Calculations on Au₅Tl intermetallic (Cmmm, No. 65) with r²SCAN yield a volume of the conventional unit cell (Z = 2) of 225.2 Å³.
With r²SCAN, we obtain for Ag2NiSn (P4/nmm) a volume of the unit cell of 132.9 Å³ and a number of atoms in the cell of 8.
Calculations on SrAl2SnO6 (P4/mmm) with PET-OMAD-S (machine-learned potential) yield a unit cell volume (Z = 1) of 102.3 Å³ and a volume per atom of 10.23 Å³.
Calculations on half-Heusler AsLiZn with r²SCAN yield a unit cell volume (Z = 4) of 206.0 Å³.
With PBEsol, we obtain for Ta3CoPd2Ge3 (Amm2) a cell volume (18 atoms) of 268.5 Å³.
With r²SCAN, we obtain for the lithium barium iodide LiBaI₃ (Pm-3m, No. 221) a unit cell volume (5 atoms) of 180.8 Å³.
Calculations on the manganese vanadium oxide MnV₂O₇ (C2/m, No. 12) with r²SCAN+U yield a unit cell volume (40 atoms) of 743.6 Å³.
Calculations on BaOsO3 (Pm-3m) with PBEsol yield a unit-cell volume of 63.30 Å³ and a number of atoms in the cell of 5.
With r²SCAN, we obtain for the gallium tin tantalum oxide Ga₁₅Sn₈TaO₃₂ (P1, No. 1) a conventional cell volume (Z = 1) of 850.1 Å³ and a volume per atom of 15.18 Å³.
Calculations on ZrPd₄Zn₃ intermetallic (R-3m, No. 166) with r²SCAN yield a unit cell volume (hexagonal axes) of 363.1 Å³ and a number of atoms in the cell of 24.
With PBEsol, we obtain for the mercury antimonide Hg₃Sb (Fm-3m, No. 225) a volume of the conventional unit cell (Z = 4) of 385.2 Å³ and a volume per atom of 24.08 Å³.
With PET-OMat-S (machine-learned potential), we obtain for the tin tungsten chromium sulfide Sn₂WCrS₈ (Pmm2, No. 25) (remark: doubtful: the cells may differ in a second way, such as a distortion that only some of them made, so their differences needn't come from the stated change) a volume of the conventional unit cell of 253.8 Å³, a number of formula units Z of 1 and a volume per atom of 21.15 Å³.
Calculations on LiNi₂Al₄ intermetallic (R-3m, No. 166) with r²SCAN yield a volume of the conventional unit cell (hexagonal axes) of 283.3 Å³ and a number of formula units Z of 3.
Calculations on Al2Te2Se (C2221) with r²SCAN+rVV10 yield a volume of the unit cell of 590.4 Å³ and a number of atoms in the cell of 20.
With r²SCAN, we obtain for the sodium palladium oxide NaPd₇O₁₂ (Im-3, No. 204) a unit cell volume (40 atoms) of 431.2 Å³.
Calculations on the zirconium zinc bismuth antimonide Zr₆ZnBiSb (P-6, No. 174) with PET-OMAD-S (machine-learned potential) yield a cell volume (9 atoms) of 194.9 Å³.
With r²SCAN, we obtain for P₃Rh₄Te₅ (R3, No. 146) a unit-cell volume (hexagonal axes, 36 atoms) of 709.2 Å³ and a volume per atom of 19.70 Å³.
With LDA, we obtain for CH₄N₂O (P4/nmm, No. 129) a cell volume V of 126.6 Å³, a number of formula units Z of 2 and a volume per atom of 7.911 Å³.
With PET-OMat-S (machine-learned potential), we obtain for the titanium molybdenum nitride TiMoN (P3m1, No. 156) a cell volume (3 atoms) of 36.90 Å³.
Calculations on Fe3PtPdNi (Pmm2) with PBEsol yield a unit cell volume of 75.33 Å³ and a number of atoms in the cell of 6.
With PET-OMAD-S (machine-learned potential), we obtain for NaAsF6 (Fm-3m) a unit-cell volume of 548.6 Å³ and a number of atoms in the cell of 32.
Calculations on the calcium gadolinium oxide CaGd₂O₄ (Fd-3m, No. 227) with r²SCAN yield a unit cell volume of 922.3 Å³, a number of formula units Z of 8 and a volume per atom of 16.47 Å³.
Calculations on the magnesium tantalum antimonide MgTaSb (P4/nmm, No. 129) with rSCAN yield a cell volume V of 126.9 Å³ and a number of atoms in the cell of 6.
Calculations on Sr2GeS4 (Fddd) with r²SCAN yield a conventional cell volume of 1566 Å³ and a number of formula units Z of 8.